Simulation summary

PBEsol run on HgMgTe₂ (R3m) finished: unit cell volume (hexagonal axes) = 406.9 Å³, number of atoms in the cell = 12, volume per atom = 33.91 Å³
PET-OMat-S (machine-learned potential) run on Ga₄AsP₂Sb (I4̄) finished: unit cell volume (16 atoms) = 378.1 Å³
r2SCAN+rVV10 run on Tl₄Pd₃Cl₁₀ (I4̄2d) finished: unit cell volume = 3465 Å³, number of atoms in the cell = 136
r2SCAN run on FePd₁₃ (C2/m) finished: unit cell volume (28 atoms) = 426.2 Å³
PET-OMat-S (machine-learned potential) run on BaSrNiO₄ (Cmcm) finished: unit cell volume (Z = 4) = 406.1 Å³
r2SCAN run on TaNbSi4 (P2) finished: unit cell volume = 260.7 Å³, number of atoms in the cell = 18
r2SCAN run on W₃CrNi₄B₄ (Pmn2₁) finished: unit cell volume (24 atoms) = 240.5 Å³
r2SCAN run on KHg₁₂ (Im3̄) finished: unit cell volume (Z = 2) = 744.4 Å³